DFT results

When TiNbMnCo (#99) is calculated with r²SCAN, the mean Ti Bader volume is 9.9 Å3, the mean Nb Bader volume is 14.3 Å3, the mean Mn Bader volume is 15.1 Å3 and the mean Co Bader volume is 15.7 Å3.

When LaRuRhGa2 (#119) is calculated with r²SCAN, the mean atomic volume is 18.8 Å³/atom.

We ran r2SCAN+rVV10 on K2TlAs (#57) and found that its interband part of Im ε(ω) at a photon energy of 3 eV is 12 and its interband part of Im ε(ω) at a photon energy of 5 eV is 4.6.

We ran r²SCAN on ordered LaGa1.5Al1.5 (#187) and found that its incompressibility is 68 GPa.

When tetragonal AgInS2(101) on tetragonal CdSiAs2(101), lattice match 2 is calculated with r2SCAN+rVV10 with HSE06 band edges (remark: this method missed its lab check), the valence band offset ΔE_v (positive if lower in CdSiAs2) is -0.36 eV and the conduction band offset ΔE_c (positive if lower in CdSiAs2) is -0.36 eV.

We ran r²SCAN on Mn4Co7As6 (#229) and found that its closest Co–As contact distance is 2.38 Å and its closest Mn–Co contact distance is 2.72 Å.

When Sn on Si's site next to interstitial Fe in diamond cubic Si (Fd-3m) is calculated with r²SCAN, the binding energy E_b (positive = bound) for (Sn_Si-Fe_i) (q = +1) formed from Sn_Si (q = 0) + Fe_i (q = +1) is 0.07 eV and the binding energy E_b (positive = bound) for (Sn_Si-Fe_i) (q = 0) formed from Sn_Si (q = 0) + Fe_i (q = 0) is -0.06 eV.

We ran r2SCAN shifted to the HSE06 gap on Cs2TlGaF6 (#225) and found that its direct-transition absorption onset at α = 10 × 10⁴ cm⁻¹ is 6.63 eV, its direct optical absorption coefficient α at λ = 589 nm is 0.00 per μm and its maximum theoretical PV efficiency for a 0.5-micrometer-thick absorber (direct absorption only) is 0.0 %.

When P-1 Ca2V2O7(101) on C2/c Nb2O5(111) is calculated with r2SCAN+rVV10, the work of separation is 0.956 J m-2, the minimum interfacial distance is 2.13 Å and the interface dipole Δ is -0.944 eV.

We ran r²SCAN on Pr4O4Se3 (#38) (remark: without LO-TO splitting) and found that its highest optical phonon frequency at Γ is 498 cm^-1.

We ran r2SCAN+rVV10 on FrAlSe2 (C2/c) and found that its hole effective mass at 2 degrees from the crystallographic c direction is 1.1 m_e and its hole effective mass m_h* at 2° from the (100) normal is 1.4 m_e.

When Ba2SnTe3 (#15) (P = 4.5 GPa) is calculated with DFT-LDA, the mean atomic volume is 34.2 Å³/atom.

When LaRhBi (Pnma) is calculated with r²SCAN, the ħω_p (intraband, unscreened) is 2.94 eV, the minimum unscreened ħω_p over polarizations is 2.77 eV, the lowest plasmon energy ħω_pl is 12.14 eV, the total solar absorptance of an opaque surface is 54 %, the luminous transmittance of a 10 nm thick film is 29 % and the hyperbolic bandwidth is 0.00 eV.

When BaPtSi (#198) is calculated with HSE, the calculated energy band gap is 0.00 eV.

We ran HSE on ZrTeO4 (#14) and found that its calculated energy band gap is 4.03 eV.

When Ta2Te (P4/nmm) is calculated with optB88-vdW, the density of states N(E) averaged over approximately E_F ± 0.2 eV is 0.676 states/eV per atom.

We ran GGA-PBEsol on the (001) surface of ZrGa2Al3 (#15) (thickness t = 7.8 Å) and found that its density of states N(E) averaged over approximately E_F ± 0.2 eV is 0.332 states/eV per atom.

When BaZnS2 (#62) is calculated with r2SCAN+rVV10, the number of 5p electrons per barium atom in filled states is 6.0, the VBM-referenced center of mass of the occupied Ba 5p partial DOS is -12.12 eV, the number of 3d electrons per zinc atom in filled states is 10, the VBM-referenced center of mass of the occupied Zn 3d partial DOS is -6.36 eV, the number of 3p electrons per sulfur atom in filled states is 5.4 and the VBM-referenced center of mass of the occupied S 3p partial DOS is -1.94 eV.

When Sc2CrTeO8 (#65) (calculated at 600 K) is calculated with r²SCAN, the phonon thermal conductivity in the a direction inside one 100 nm grain is 6.3 W m⁻¹ K⁻¹, the b-axis κ_ph within one 100 nm crystallite is 4.7 W m⁻¹ K⁻¹ and the κ_L ∥ c (within one 100 nm grain) is 8.0 W m⁻¹ K⁻¹.

We ran r²SCAN on Pt3Au2 (#166) and found that its real part of the dielectric constant at a wavelength of 633 nm is -14 and its imaginary relative permittivity (2nk) at 633 nm is 19.

When Ca2AlGe2 (C2/m) is calculated with r²SCAN (remark: metallic, and in good metals electrons carry most of the heat), the B/G is 1.75, the longitudinal sound velocity is 4.94 km/s, the transverse sound velocity is 2.81 km/s, the average speed of sound is 3.13 km/s, the Debye temperature T_D is 327 K and the lower limit of lattice thermal conductivity is 0.73 W m⁻¹ K⁻¹.

We ran r2SCAN with HSE06 band edges on interstitial Y in YCuS2 (Pnma) (in the growth that favours it most) and found that its defect formation energy E^f for a mid-gap Fermi level is 3.34 eV.

We ran r2SCAN+U on Ba3Cr2O7 (#2) and found that its mean atomic volume is 13.8 Å³/atom.

We ran r2SCAN+U shifted to the HSE06 gap on HgCr2O4 (Fd-3m) and found that its direct optical absorption coefficient α at λ = 589 nm is 0.00 per μm and its maximum theoretical PV efficiency for a 0.5-micrometer-thick absorber (direct absorption only) is 2.5 %.